Q: What does r2SCAN give for NZP-type CdZr4(PO4)6 (at 300 K)?
A: The 3rd-order/2nd-order force ratio in percent for thermal displacements with classical statistics is 13.

Q: What does PET-MAD-S 1.6 (machine-learned potential) give for the (11-20) surface of SnGe3C2 [P3m1] (5.4 Å film)?
A: The surface energy σ is 0.97 J m⁻².

Q: What does r2SCAN+U+rVV10 give for Fe7Sb10O18Cl8 [P-1]?
A: The magnetisation μ_0M is 0.061 T.

Task: estimate the HSE06 result for indium monotelluride (InTe) [Fm-3m] (-3% uniaxial strain along [111], other dimensions held) (remark: without LO-TO splitting).
Answer: highest-frequency Γ mode without LO–TO splitting 90 1/cm

Q: What does r2SCAN+rVV10 give for Tl4La3CeSe8 [R-3m]?
A: The electron effective mass is 8.90 m0.

Q: What does r2SCAN with HSE06 band edges give for C_N in Mg8B5N10I [Imma] (site 16j at 0.14 0.12 0.1)?
A: The number of unpaired electrons (q = 0) is 1 and the number of unpaired electrons (q = -1) is 0.00.

Q: What does r2SCAN with spin–orbit coupling give for vanadium ditelluride (VTe2) [C2/m]?
A: The μ₀M_spin is 0.21 T.

Q: What does r2SCAN+rVV10 give for InBi2 [P21/m]?
A: The bandgap calculated with spin–orbit coupling (SOC) is 0.00 eV.

Q: What does HSE06 give for ZnInGaSe3S [P1]?
A: The calculated minimum direct band gap is 2.41 eV and the bandgap calculated with spin–orbit coupling (SOC) is 2.31 eV.

Task: estimate the r2SCAN with HSE06 band edges result for H_i in BaSrZn2O2Se2 [P3m1] (in the growth that favours it most).
Answer: formation energy with the Fermi level at midgap 0.76 eV

Task: estimate the r2SCAN result for La3NiIn11 [P4/mmm].
Answer: modulus of rigidity (G) 30.6 GPa, elastic modulus (E) 78.5 GPa, Poisson ratio 0.28, density ρ 7.56 g/cm³, bulk modulus 59.5 GPa and universal elastic anisotropy (A_U) 0.09

Q: What does r2SCAN+U+rVV10 shifted to the HSE06 gap give for CsYFe2Cl8 [P-1]?
A: The n(589 nm) at 55° from the b axis is 1.78, the refractive index at 589 nm for light polarized at 26° to a is 1.79 and the refractive index at 589 nm for light polarized nearly perpendicular to the ab plane is 1.81.

Q: What does r2SCAN-L give for germanium(IV) sulfide (GeS2) [Fdd2] (+1.6% uniaxial strain along [010])?
A: The calculated band gap is 2.61 eV.
As measured, unstrained GeS2 (phase not stated) has a band gap of 3.4 eV.

Q: What does r2SCAN+rVV10 give for HgZr2I4 [C2/m]?
A: The energy above the convex hull is 75 meV atom⁻¹, the cohesive energy is 3.47 eV atom⁻¹, the density ρ is 6.00 g/cm³ and the ΔE_f with SOC is -0.802 eV atom⁻¹.

Task: estimate the r2SCAN result for Mg4Rh2SnGe [P-6m2].
Answer: Bader partial charge averaged over Mg sites 1.52 e, Bader partial charge averaged over Rh sites -2.53 e, Bader partial charge averaged over Sn sites -0.38 e and Bader partial charge averaged over Ge sites -0.64 e

Q: What does HSE06 give for Ba2GaAsN [P21/m]?
A: The calculated band gap is 0.00 eV.